* Mo2O8Sn (C2): r2SCAN+rVV10, harmonic, at constant volume harmonic heat capacity at 298 K by r2SCAN 201 J/(mol K)
* Dy2MgS4 (Fd-3m): r2SCAN, harmonic, at constant volume harmonic heat capacity at 298 K by r2SCAN 160.3 J/(mol K)
* B12Ta3W2 (R-3m): r2SCAN, harmonic, at constant volume harmonic heat capacity at 298 K by r2SCAN 270 J/(mol K)
* B18K5RbSi6 (P3m1): r2SCAN, harmonic, at constant volume harmonic heat capacity at 298 K by r2SCAN 480 J/(mol K)
* RbVF6 (R-3): r2SCAN, harmonic, at constant volume harmonic heat capacity at 298 K by r2SCAN 163.2 J/(mol K)
* Fe3B2 (P4/mbm): r2SCAN, harmonic, at constant volume harmonic heat capacity at 298 K by r2SCAN 95.5 J/(mol K)
* Ge2O7Y2 (P4_32_12): r2SCAN, harmonic, at constant volume harmonic heat capacity at 298 K by r2SCAN 205 J/(mol K)
* Lu2IrO6 (P42/mnm): r2SCAN, harmonic, at constant volume harmonic heat capacity at 298 K by r2SCAN 174.6 J/(mol K)
* Ga4GeSb2Te (I-42m): r2SCAN+rVV10, harmonic, at constant volume harmonic heat capacity at 298 K by r2SCAN 189.6 J/(mol K)
* GaGeO3 (P-31m): r2SCAN, harmonic, at constant volume harmonic heat capacity at 298 K by r2SCAN 91.0 J/(mol K)
* NaCl-type BiY: r2SCAN+rVV10, harmonic, at constant volume harmonic heat capacity at 298 K by r2SCAN 48.6 J/(mol K)
* AlNaTe2 (I4/mcm), element: Na: r2SCAN+rVV10, harmonic, at constant volume harmonic heat capacity at 298 K by r2SCAN 94.4 J/(mol K)